First-principles data

We ran r2SCAN on cubic FeMn₂Si (space group F-43m, No. 216) and found that its bulk elastic modulus is 136 GPa.
When trigonal VRuCl₆ (space group P31m, No. 157) is calculated with HSE06, the largest unsigned sphere-projected magnetic moment among vanadium sites is 1.77 μ_B and the largest unsigned sphere-projected magnetic moment among ruthenium sites is 0.77 μ_B.
We ran r2SCAN+rVV10 on orthorhombic Cu₂AgCsCl₄ (space group I222, No. 23) and found that its electron effective mass m_e* along the a direction is 0.48 mₑ, its m_e* along b is 0.66 mₑ and its electron m* (∥ c) is 0.71 mₑ.
We ran r2SCAN on tetragonal Mo₂NbZr (space group P4/mmm, No. 123) and found that its mean atoms-in-molecules (AIM) charge on Zr is 1.08 e, its mean atoms-in-molecules (AIM) charge on Nb is 0.54 e and its mean atoms-in-molecules (AIM) charge on Mo is -0.81 e.
When tetragonal GaZn₂BaGe (space group I4mm, No. 107) is calculated with r2SCAN, the worst-axis ρ_0λ is 21.9 ×10⁻¹⁶ Ω m².
When triclinic GaAlHgTe₂Se₂ (space group P1, No. 1) is calculated with HSE06, the enthalpy of mixing ΔH_mix from the P1 end members HgGa₂Te₂Se₂ and HgAl₂Te₂Se₂ is 2.132 meV per atom.
We ran r2SCAN on orthorhombic MnNa₃As₂ (space group Ibam, No. 72) and found that its calculated bandgap is 0.00 eV.
When Pd5AuP2 (space group Immm) is calculated with r2SCAN, the CIELAB lightness L* is 78, the CIELAB a* is 4, the b* value is 9 and the chroma (C*_ab) is 10.
We ran r2SCAN on monoclinic La₂Ge₂Si (space group C2/m, No. 12) and found that its V/N is 24.7 A^3/atom.
We ran r2SCAN+rVV10 with HSE06 band edges on Cmcm TiSi2(001) on I41/amd TaBO4(110) (remark: this method failed a lab check: a barrier's change between two metals on one substrate) and found that its n-SBH is 0.97 eV and its p-SBH is 4.32 eV.
When trigonal MoNpTlO₆ (space group P-31c, No. 163) is calculated with r2SCAN+U, the calculated bandgap is 0.76 eV.
When Y3RhIr2In2Ge (space group Amm2) is calculated with r2SCAN, the worst-axis ρ_0λ is 29.4 ×10⁻¹⁶ Ω m².
When monoclinic Ba₂CuAs₂O₈ (space group C2/m, No. 12) is calculated with r2SCAN, the formation energy per atom is -2.05 eV per atom.
When In4AlSb3P2 (space group Cm) (+1% biaxial strain in the (001) plane, other dimensions held) is calculated with r2SCAN (remark: without LO-TO splitting), the highest-frequency Γ mode without LO–TO splitting is 394 cm⁻¹.
When hexagonal yttrium monocarbide (space group P6₃/mmc, No. 194) is calculated with HISS+SOC, the N(E) within ~0.2 eV of E_F is 0.726 states/eV per atom, the average Fermi velocity is 3.377 10⁵ m/s and the energy relative to the Cmcm phase is 452.6 meV per atom.
When a (001) slab of orthorhombic Y₅Si₂As₂ (space group Cmce, No. 64) is calculated with r2SCAN, the vacuum work function is 2.65 eV.
We ran r2SCAN on orthorhombic Ru₂LaC₂ (space group Fddd, No. 70) and found that its V_zz at the La nucleus is 4.11 ×10²¹ V/m², its EFG asymmetry parameter η at the La site is 0.28, its La NQCC (absolute value) is 20.5 MHz, its position of the highest-frequency peak in the lanthanum NQR spectrum is 4.35 MHz, its V_zz at the Ru nucleus is -4.63 ×10²¹ V/m² and its EFG asymmetry parameter η at the Ru site is 0.70.
We ran r2SCAN on Mg3Pt2In (space group Fd-3m) and found that its elastic tensor component C11 is 157 GPa, its elastic tensor component C12 is 61.8 GPa and its elastic tensor component C44 is 25.8 GPa.
When cubic platinum diarsenide (space group Pa-3, No. 205) is calculated with revTPSS, the elastic stiffness constant C33 is 313 GPa, the elastic stiffness constant C44 is 72.8 GPa and the elastic stiffness constant C66 is 72.8 GPa.
We ran PBEsol on trigonal WPbF₆ (space group P312, No. 149) (remark: doubtful: differences from other cells or methods may come from unequal k-meshes, smearings or other settings) and found that its lowest Γ-point phonon frequency excluding acoustic modes (imaginary reported as negative) is 41.17 cm⁻¹.
When orthorhombic AlBaNaS₃ (space group Pnma, No. 62) is calculated with r2SCAN with spin–orbit coupling, the valence-band spin splitting is 0.00 meV, the linear-in-k valence-band spin-splitting parameter is 0.00 eV Å, the SOC-induced conduction-band spin splitting is 0.00 meV and the conduction-band spin-splitting constant α is 0.00 eV Å.
We ran r2SCAN on monoclinic Fe₁₁MnB₂₄ (space group Pm, No. 6) (remark: the magnetic order is undecided) and found that its magnetization M is 0.02 μ_B/atom.
In the lab, unstrained LaAlO3 (perovskite, R-3c) shows a band gap of 5.6 eV. We ran HSE06 on rhombohedral perovskite lanthanum aluminate (-1.6% uniaxial strain along [0001]) and found that its calculated bandgap is 5.34 eV.
We ran r2SCAN+rVV10 on amorphous Al52Si48 oxide (remark: a learned potential made the glass; this method failed its lab check; its conductivities tend to be low) and found that its AF thermal conductivity at 600 K is 1.28 W m-1 K-1.
When Zr2Ta4In3C3 (space group C2/c) is calculated with r2SCAN, the calculated bandgap is 0.00 eV.
We ran r2SCAN on orthorhombic Cu₂Pt₂La₃Ge₄ (space group Immm, No. 71) and found that its imaginary part of the interband dielectric function at 3 eV is 9.6 and its imaginary part of the interband dielectric function at 5 eV is 8.5.
We ran r2SCAN on cubic InAuZr₆ (space group Pm-3, No. 200) and found that its phonon energy at 50% accumulation of the 77 K electrical resistivity is 14 meV.
When a neutral C vacancy defect (v_C) in orthorhombic dicobalt carbide (space group Pnnm, No. 58) (C-rich) is calculated with r2SCAN, the formation energy is 0.41 eV.
When RbN (space group P21/m) is calculated with r2SCAN (remark: the magnetic order is undecided), the largest site-resolved magnetic moment is 0.16 μ_B, the magnetic polarization J is 0.00 T, the absolute DOS spin polarization at E_F is 0.00 % and the energy of the lowest non-ferromagnetic order relative to the ferromagnetic state is -3 meV per magnetic atom.
We ran SCAN+rVV10 on orthorhombic WZr₃N₆ (space group Cmc2₁, No. 36) (remark: doubtful: it includes the strain energy of another functional's geometry) and found that its formation energy per atom is -1.50 eV per atom.
When NaCa2PbCl8 (space group P2/m) is calculated with r2SCAN+rVV10 shifted to the HSE06 gap, the calculated absorption onset relative to the band gap is 0.07 eV, the direct absorption onset at α = 10 μm⁻¹ is 0.89 eV, the α_dir(589 nm) is 5.6 per μm and the photovoltaic efficiency limit of a 0.5 μm film from direct optical transitions is 17.3 %.
We ran r2SCAN+rVV10 on BaS3 (space group Aea2) and found that its ω_max is 478 cm⁻¹, its highest LO phonon frequency at Γ is 478 cm⁻¹, its mean vibrational frequency is 186 cm⁻¹, its Debye characteristic temperature from the first moment of the phonon spectrum is 356 K, its maximum phonon gap is 205 cm⁻¹ and its energy of zero-point lattice vibrations is 34.5 meV per atom.